First-principles data

We ran r2SCAN+rVV10 on C18H15AgN4O4 (P-1) and found that its elastic constant C24 is -1.0 GPa, its elastic constant C25 is 6.2 GPa, its elastic constant C26 is -2.4 GPa, its elastic constant C34 is -3.2 GPa, its elastic constant C35 is 5.3 GPa and its elastic constant C36 is -0.7 GPa.
When C2H9CoNO7P2 (P-1) is calculated with r2SCAN+U+rVV10, the elastic constant C11 is 118 GPa, the elastic constant C12 is 29.3 GPa, the elastic constant C13 is 25.2 GPa, the elastic constant C22 is 104 GPa, the elastic constant C23 is 13.6 GPa and the elastic constant C33 is 59.7 GPa.
When Co2Fe3V(PO4)6 (P1) is calculated with r2SCAN+U, the elastic constant C11 is 197 GPa, the elastic constant C12 is 111 GPa, the elastic constant C13 is 104 GPa, the elastic constant C22 is 214 GPa, the elastic constant C23 is 110 GPa and the elastic constant C33 is 230 GPa.
We ran r2SCAN+rVV10 on C17H17FO2 (P-1) and found that its elastic constant C24 is -1.6 GPa, its elastic constant C25 is -0.7 GPa, its elastic constant C26 is 4.3 GPa, its elastic constant C34 is -0.3 GPa, its elastic constant C35 is 0.1 GPa and its elastic constant C36 is 0.0 GPa.
We ran r2SCAN meta-GGA on BaMg2ZnIn (I4mm) and found that its elastic constant C11 is 67.3 GPa, its elastic constant C12 is 12.8 GPa, its elastic constant C13 is 28.7 GPa, its elastic constant C33 is 45.4 GPa, its elastic constant C44 is 23.0 GPa and its elastic constant C66 is 18.4 GPa.
We ran r2SCAN+rVV10 on Y7FeI12 (R-3) and found that its elastic constant C11 is 43.1 GPa, its elastic constant C12 is 12.5 GPa, its elastic constant C13 is 11.3 GPa, its elastic constant C33 is 40.0 GPa, its elastic constant C44 is 13.5 GPa and its elastic constant C14 is 2.4 GPa.
When SrAgZnF6 (C2/c) is calculated with r2SCAN meta-GGA, the elastic constant C11 is 92.7 GPa, the elastic constant C12 is 54.9 GPa, the elastic constant C13 is 52.5 GPa, the elastic constant C22 is 108 GPa, the elastic constant C23 is 54.2 GPa and the elastic constant C33 is 64.8 GPa.
When Ca3Zn2Al4 (C2/m) is calculated with r2SCAN meta-GGA, the elastic constant C46 is -7.2 GPa.
When La2Ga3Ge2 (C2/m) is calculated with r2SCAN meta-GGA, the elastic constant C44 is 38.7 GPa, the elastic constant C55 is 26.3 GPa, the elastic constant C66 is 62.3 GPa, the elastic constant C15 is -13.2 GPa, the elastic constant C25 is 1.6 GPa and the elastic constant C35 is -5.7 GPa.
We ran r2SCAN meta-GGA on Mg2NiAl3 (P63/mmc) and found that its elastic constant C11 is 162 GPa, its elastic constant C12 is 59.8 GPa, its elastic constant C13 is 40.4 GPa, its elastic constant C33 is 203 GPa and its elastic constant C44 is 58.5 GPa.
When Na2Re3S6 (C2/c) is calculated with r2SCAN meta-GGA, the elastic constant C11 is 74.8 GPa, the elastic constant C12 is 22.7 GPa, the elastic constant C13 is 12.5 GPa, the elastic constant C22 is 72.2 GPa, the elastic constant C23 is 36.1 GPa and the elastic constant C33 is 75.3 GPa.
We ran r2SCAN+rVV10 on YScTe2 (P-3m1) and found that its elastic constant C11 is 95.1 GPa, its elastic constant C12 is 36.5 GPa, its elastic constant C13 is 62.8 GPa, its elastic constant C33 is 113 GPa, its elastic constant C44 is 63.9 GPa and its elastic constant C14 is -3.6 GPa.
We ran r2SCAN+rVV10 on YVSe4 (P-1) and found that its elastic constant C45 is 1.7 GPa, its elastic constant C46 is -1.7 GPa and its elastic constant C56 is 0.8 GPa.
We ran r2SCAN meta-GGA on CrMnSb2 (P-3m1) and found that its elastic constant C11 is 108 GPa, its elastic constant C12 is 51.4 GPa, its elastic constant C13 is 44.1 GPa, its elastic constant C33 is 101 GPa, its elastic constant C44 is 52.9 GPa and its elastic constant C14 is -3.2 GPa.
When Ti2S3 (P21/m) is calculated with r2SCAN meta-GGA, the elastic constant C46 is 14.8 GPa.
When La4Ag3O4S4 (I-42m) is calculated with r2SCAN meta-GGA, the elastic constant C11 is 146 GPa, the elastic constant C12 is 50.7 GPa, the elastic constant C13 is 50.0 GPa, the elastic constant C33 is 84.9 GPa, the elastic constant C44 is 34.8 GPa and the elastic constant C66 is 44.8 GPa.